DFT results

compound; symmetry; system; functional; remark; result
moëloite (Pb6Sb6S17); -; -; DFT (r2SCAN); -; "electron m* (∥ c) 0.27 mₑ; electron effective mass me* along the a direction 0.80 mₑ; electron effective mass along the b axis 0.82 mₑ"
Pa; Fm-3m, no. 225; -; DFT (r2SCAN); -; "interband ε2 at 0.5 eV 53; interband ε2 at 0.75 eV 52; interband ε2 at 1 eV 47; interband ε2 at 1.25 eV 55; interband ε2 at 1.5 eV 52; interband ε2 at 2 eV 37"
AuAg2La3; P4/mmm, no. 123; -; DFT (r2SCAN); -; DOS(EF) (with SOC) 0.76 per eV per atom
GaZr4Si; I422, no. 97; point defect Li_Ga, 1 in 4; hybrid DFT (HSE06); -; DOS near EF (about ±0.4 eV) 0.627 states/eV per atom
Cr2PrLaO8; I-4m2, no. 119; -; r2SCAN+U; -; volume per atom 14.8 Å3/atom
Na2Si3B12; P42/mmc; -; r2SCAN+rVV10; -; volume per atom 9.7 Å3/atom
RhZnAgF6; P-31c, no. 163; -; DFT (r2SCAN); -; "Ag-site Vzz -2.20 ×10²¹ V/m²; Ag-site field-gradient asymmetry parameter 0.00; Zn-site Vzz 2.12 ×10²¹ V/m²; Zn-site field-gradient asymmetry parameter 0.00; absolute value of eQV_zz/h at the zinc nucleus 6.25 MHz; highest NQR transition frequency for Zn 1.87 MHz"
Li2Sr3B26; Cmmm; compare: mixture; RPBE; -; "RPBE equilibrium volume 10.02 Å3/atom; energy of formation E_f at the RPBE level -0.327 eV atom⁻¹"
(001) In2Au2La surface; I4/mmm, no. 139; a half layer of Au termination above La and, on the other side, a half layer of Au termination above 2 In; DFT (r2SCAN); -; "mean E_surf 1.18 J m-2; mean tensile surface stress averaged over in-plane directions 0.6 N/m"
ZnLa2P4; P-4m2, no. 115; -; DFT (r2SCAN); -; "L* 63; CIELAB a* (+ red, − green) 2; yellowness (b*) -5; C* (CIELAB color) 5"
β-V2O5; -; point defect Sn_V; the study of a defect (r2SCAN+rVV10, along one configuration coordinate); -; "full width at half height of the defect luminescence band at 300 K 0.58 eV; total Huang-Rhys (HR) factor of the defect centre 13.9"
Ag (110) (Fm-3m) deposited on Ca3WO6 (10-1) (P2_1/c), fit 2; -; -; r2SCAN+rVV10; this method failed a lab check: work of separation; work per unit area to separate the interface into two free surfaces 0.869 J m-2
AgY2P2O; C2/m, no. 12; electrons; r2SCAN with spin–orbit coupling; The undoped crystal's own electrons and holes change the coefficient by 10 μV/K or more up to 10¹⁹ per cm³ at 300 K, up to 10²⁰ at 600 K and up to 10²⁰ at 900 K, and the second set's often at heavier doping and lower temperature too. Those values hang on the gap, and on giving electrons and holes the same relaxation time. r2SCAN usually makes a gap too narrow. HSE06 gives these bands a gap of 0.35 eV; "largest ratio of power factor to scattering time at 300 K 7.6 ×10¹⁰ W/(m K² s); largest ratio of power factor to scattering time at 600 K 14 ×10¹⁰ W/(m K² s); largest ratio of power factor to scattering time at 900 K 17 ×10¹⁰ W/(m K² s)"
ZnPb3S4; Amm2, no. 38; -; DFT (r2SCAN); -; lowest zone-center optical phonon frequency (negative if imaginary) -95.19 cm^-1
Al3Ca3SrSi5; P3m1, no. 156; pair: Al Si; a learned potential, in random cells that it relaxed and DFT didn't; -; E_ord (MLIP energies, cells relaxed with the MLIP and not DFT) 41 meV/atom
SnZr4Te5; C2/m, no. 12; -; r2SCAN+rVV10; -; "plasma frequency 2.88 eV; root-mean-square Fermi velocity 4.55 ×10⁵ m/s; interconnect figure of merit ρλ 28.8 ×10⁻¹⁶ Ω m²; min. plasma freq. 1.75 eV; plasma frequency along the direction where it is highest 3.58 eV; figure of merit ρλ along the optimal transport axis 20.7 ×10⁻¹⁶ Ω m²"